1. spinel Lu2MnSe4: r²SCAN+rVV10 and PBEsol+U highest LO frequency of the IR-active modes 237 1/cm
2. Cu3VTe3S [R3m]: r²SCAN highest LO frequency of the IR-active modes 425 1/cm
3. full-Heusler Fe2NbAl: r²SCAN highest LO frequency of the IR-active modes 383 1/cm
4. Bi2Sb2Te3Se3 [R3m]: r²SCAN and r²SCAN+rVV10 highest LO frequency of the IR-active modes 185 1/cm
5. ScAl2CON [R-3m]: r²SCAN highest LO frequency of the IR-active modes 833 1/cm
6. ScAlTe3 [No. 40]: r²SCAN and r²SCAN+rVV10 highest LO frequency of the IR-active modes 361 1/cm
7. double perovskite Ba2CoWO6: PBEsol+U highest LO frequency of the IR-active modes 699 1/cm
8. AgInGeS4 [I-4]: r²SCAN and r²SCAN+rVV10 highest LO frequency of the IR-active modes 411 1/cm
9. MgGa2Te4 [No. 121]: r²SCAN and r²SCAN+rVV10 highest LO frequency of the IR-active modes 273 1/cm
10. Sr3Ga3Ge2SbO14 [P321]: r²SCAN highest LO frequency of the IR-active modes 831 1/cm
11. K2P2S6 [No. 71]: r²SCAN and r²SCAN+rVV10 highest LO frequency of the IR-active modes 698 1/cm
12. defect chalcopyrite zinc thiogallate: r²SCAN highest LO frequency of the IR-active modes 396 1/cm
13. tin monoxide [No. 31]: r²SCAN and r²SCAN+rVV10 highest LO frequency of the IR-active modes 629 1/cm
14. Sr2MnTiO5 [No. 46]: r²SCAN+U and HSE06 highest LO frequency of the IR-active modes 674 1/cm
15. K2NiO2 [No. 139]: r²SCAN+U and HSE06 highest LO frequency of the IR-active modes 898 1/cm
16. cubic potassium cobalt fluoride: r²SCAN+U and HSE06 highest LO frequency of the IR-active modes 527 1/cm
17. YBiO4 [P21/c]: r²SCAN highest LO frequency of the IR-active modes 678 1/cm
18. Lu3TaO7 [No. 2]: r²SCAN highest LO frequency of the IR-active modes 770 1/cm
19. pyrochlore samarium stannate: r²SCAN highest LO frequency of the IR-active modes 680 1/cm
20. grossite (calcium dialuminate): r²SCAN highest LO frequency of the IR-active modes 1021 1/cm
21. Na2SnTeO6 [No. 163]: r²SCAN highest LO frequency of the IR-active modes 692 1/cm
22. Ca2VO4Cl [Pbcm]: r²SCAN highest LO frequency of the IR-active modes 938 1/cm
23. NiAlCrO4 [No. 91]: r²SCAN+U and HSE06 highest LO frequency of the IR-active modes 825 1/cm
24. ScP3O9 [Cc]: r²SCAN highest LO frequency of the IR-active modes 1336 1/cm